intermetallic Mn4Fe4Co in #139 / PBEsol / V/N: 10.7 Å3/atom